Calculated properties

Calculations on the RhIn/Si(111) contact with r²SCAN yield an interface energy of -0.08 J/m².